* As₃Ca₂CoNi₂ (Immm): DFT (r2SCAN) energy above hull 41 meV/atom, cohesive energy 4.09 eV/atom, states at Fermi level 0.49 per eV per atom, unenhanced Sommerfeld coefficient 9.20 mJ/(mol K²), density 5.82 g/cm³
* Au₁₅Ba₂Sn₂ (R3̄m): DFT (r2SCAN) energy above hull 30 meV/atom, cohesive energy 3.57 eV/atom, states at Fermi level 0.31 per eV per atom, unenhanced Sommerfeld coefficient 13.7 mJ/(mol K²), density 14.37 g/cm³, formation energy with spin-orbit coupling -0.304 eV/atom
* BaPtZn3 (Pm-3m): DFT (r2SCAN) energy above hull 9 meV/atom, cohesive energy 2.94 eV/atom, states at Fermi level 0.39 per eV per atom, unenhanced Sommerfeld coefficient 4.65 mJ/(mol K²), density 7.52 g/cm³, formation energy with spin-orbit coupling -0.505 eV/atom
* CoLaN (P4₂/mmc): DFT (r2SCAN) energy above hull 172 meV/atom, cohesive energy 5.33 eV/atom, states at Fermi level 0.26 per eV per atom, unenhanced Sommerfeld coefficient 1.83 mJ/(mol K²), density 7.05 g/cm³
* Pd₂ScSi₂ (I4/mmm): DFT (r2SCAN) energy above hull 0.0 meV/atom, cohesive energy 5.16 eV/atom, states at Fermi level 0.51 per eV per atom, unenhanced Sommerfeld coefficient 6.00 mJ/(mol K²), density 6.52 g/cm³
* MnZn₃Zr₂ (R3̄m): DFT (r2SCAN) energy above hull 0.0 meV/atom, cohesive energy 3.50 eV/atom, states at Fermi level 0.83 per eV per atom, unenhanced Sommerfeld coefficient 11.76 mJ/(mol K²), density 7.18 g/cm³
* SiTi₃ (P6₃/mmc): DFT (r2SCAN) energy above hull 59 meV/atom, cohesive energy 5.16 eV/atom, states at Fermi level 0.82 per eV per atom, unenhanced Sommerfeld coefficient 7.76 mJ/(mol K²), density 4.61 g/cm³
* Au₆MgZn₁₂ (R3̄): DFT (r2SCAN) energy above hull 46 meV/atom, cohesive energy 2.29 eV/atom, states at Fermi level 0.24 per eV per atom, unenhanced Sommerfeld coefficient 10.8 mJ/(mol K²), density 10.97 g/cm³, formation energy with spin-orbit coupling -0.203 eV/atom